DFT results

r2SCAN gives Sr2LiSi3 in #70 a single-crystal elastic constant C44 of 31.6 GPa, a single-crystal elastic constant C55 of 32.4 GPa and a single-crystal elastic constant C66 of 47.0 GPa.

r2SCAN gives ordered In0.5Al0.25Ga0.25Sb0.25As0.75 in #8 (remark: doubtful: the gap is so narrow that the bands may be inverted) a me* of 0.03 m0.

r2SCAN predicts that Zn3PtCa3 in #12 has a single-crystal elastic constant C44 of 26.1 GPa, a single-crystal elastic constant C55 of 17.6 GPa, a single-crystal elastic constant C66 of 21.1 GPa, a single-crystal elastic constant C15 of -4.2 GPa, a single-crystal elastic constant C25 of 5.1 GPa and a single-crystal elastic constant C35 of -3.3 GPa.

r2SCAN with HSE06 band edges predicts that Mg on the Cu site (MgCu) in Cu2SrGeSe4 in #40 has an ε(+1/-1) − Ev of 1.50 eV and an Ec − ε(+1/-1) of 0.20 eV.

HSE06+BSE predicts that CsKS in R-3m has an Eb (lowest direct exciton) of 0.654 eV.

r2SCAN gives Hf4GaGe7 in I-4m2 an ε′(633 nm) of 7.2 and an absorptive part ε2 of the complex permittivity for 633 nm light of 29.

r2SCAN gives Na2HF4 in #10 a formation energy relative to the convex hull of 41 meV per atom, an atomisation energy per atom of 3.32 eV atom⁻¹ and a ρ of 2.25 g/cm^3.

PBEsol+DMFT gives neutral antisite Bi on the Cu sublattice (BiCu) in BiCuAgO4 in #74 (28-atom simulation cell) a largest long-lived d-shell local moment in the paramagnetic state of 0.823 Bohr magnetons and a largest instantaneous d-shell moment m_inst of 0.935 Bohr magnetons.